Computed values

According to r2SCAN+rVV10, CsCaP (space group P4/nmm, no. 129) has a density of 3.31 g/cm³, an energy above competing phases of -103 meV/atom and a cohesive energy of 3.19 eV/atom.
At the r2SCAN+D4 level, CS2 (space group Cmce) shows a density of 1.62 g/cm³ and an energy above competing phases of 305 meV/atom. Measurements on it find a density of 1.554 g/cm³.